Co3Ni4Pt4 (Immm) by r²SCAN → energy above the convex hull 25 meV/atom, cohesive energy of the solid 5.15 eV per atom, electronic DOS g(E_F) 0.92 per eV per atom, band-structure Sommerfeld coefficient γ_band 23.8 mJ/(mol K²), mass density 14.33 g/cm^3, ΔH_f (incl. SOC) -0.094 eV per atom
TlBiP2S6 (P21) by r²SCAN → molar heat capacity at constant volume at 50 K 81 J/(mol K), molar heat capacity at constant volume at 100 K 137 J/(mol K), molar heat capacity at constant volume at 200 K 193 J/(mol K), molar heat capacity at constant volume at 298 K 217 J/(mol K), molar heat capacity at constant volume at 600 K 240 J/(mol K), molar heat capacity at constant volume at 1000 K 246 J/(mol K)
Sc4Nb4BiAs3 (Amm2) by PBEsol+DMFT → electronic specific heat coefficient C_el/T 19.54 mJ/(mol K²)
Ba3SrNb2O9 (P63/m) by r²SCAN → molar heat capacity at constant volume at 50 K 86 J/(mol K), molar heat capacity at constant volume at 100 K 168 J/(mol K), molar heat capacity at constant volume at 200 K 262 J/(mol K), molar heat capacity at constant volume at 298 K 308 J/(mol K), molar heat capacity at constant volume at 600 K 354 J/(mol K), molar heat capacity at constant volume at 1000 K 366 J/(mol K)
La3Mg2In (P4/mmm) by r²SCAN → energy above the convex hull 34 meV/atom, cohesive energy of the solid 3.23 eV per atom, electronic DOS g(E_F) 1.16 per eV per atom, band-structure Sommerfeld coefficient γ_band 16.38 mJ/(mol K²), mass density 5.11 g/cm^3
ScVCoB6 (Pbam) by r2SCAN, harmonic, at constant volume → C_V(298 K) from r2SCAN harmonic phonons 137.7 J/(mol K)
L12 TaCo3, -3% [111] uniaxial strain by PBEsol+DMFT → electronic specific heat coefficient C_el/T 11.060 mJ/(mol K²)
MnZrSe4 (C2/m) by r2SCAN+rVV10 → energy above the convex hull 81 meV/atom, cohesive energy of the solid 4.43 eV per atom, electronic DOS g(E_F) 0.22 per eV per atom, band-structure Sommerfeld coefficient γ_band 3.18 mJ/(mol K²), mass density 5.45 g/cm^3